Computed values

r2SCAN run on Pr2Co2Al (Immm) finished: bulk modulus = 70 GPa
r2SCAN run on orthorhombic Pt3Co3Zr2 (Pmmm, no. 47) finished: states at the Fermi level = 0.30 per eV per atom
r2SCAN run on cubic AuAg2Ge (F-43m, no. 216) finished: states at Fermi level with spin-orbit coupling = 0.19 per eV per atom
PBEsol+DMFT run on orthorhombic VTaN2 (Pmm2, no. 25) finished: largest lasting moment of a d shell in the paramagnet = 0.064 μB, largest instantaneous moment of a d shell = 1.670 μB, mass enhancement of the quasiparticles = 1.190
MS2 run on tetragonal Ni2ScSi3 (I4/mmm, no. 139) finished: density of states within about 0.4 eV of the Fermi level = 0.460 states/eV per atom
r2SCAN and HSE06 run on Gd3WO6(BO3) (P63) (remark: signs depend on the cell's orientation) finished: piezoelectric stress coefficient (e14) = -0.25 C/m², piezoelectric stress coefficient (e15) = 0.58 C/m², piezoelectric stress coefficient (e31) = 0.31 C/m², piezoelectric stress coefficient (e33) = 0.48 C/m²
r2SCAN+rVV10 run on glassy Al0.72Zr0.28O1.64 (remark: a learned potential made the glass) finished: harmonic heat capacity (500 K) = 0.787 J/(g K), harmonic heat capacity (600 K) = 0.824 J/(g K)
r2SCAN with spin–orbit coupling run on Cu2WSe4 (I-42m), electrons (remark: The undoped crystal's own electrons and holes change the coefficient by 10 μV/K or more up to 10¹⁸ per cm³ at 900 K, and the second set's often at heavier doping and lower temperature too. Those values hang on the gap, and on giving electrons and holes the same relaxation time. r2SCAN usually makes a gap too narrow. HSE06 gives these bands a gap of 1.89 eV) finished: Seebeck coefficient at 900 K (doping 1e+18 per cm³) = -725 μV/K, Seebeck coefficient at 900 K (doping 1e+19 per cm³) = -617 μV/K, Seebeck coefficient at 900 K (doping 1e+20 per cm³) = -420 μV/K, Seebeck coefficient at 900 K (doping 1e+21 per cm³) = -225 μV/K
r2SCAN with HSE06 band edges run on Y2Mo4O15 (P21/c), Mg on Y's site, in the growth that favours it most finished: formation energy with Fermi level in mid gap = 1.53 eV
r2SCAN shifted to the HSE06 gap with spin–orbit coupling run on monoclinic NpCs5S6 (C2/m, no. 12) finished: calculated onset above band gap = 0.04 eV, onset of direct absorption at 10 per μm = 2.40 eV, direct absorption at 589 nm = 1.3 per μm, efficiency of an ideal solar cell 0.5 μm thick by direct absorption = 24.8 %
r2SCAN+rVV10 run on C8H16Cu4I4S4 (P4/n) finished: distance to the next valence band = 0.00 eV
PBEsol run on tetragonal AlGaFe6 (P4/mmm, no. 123) finished: bulk modulus = 184 GPa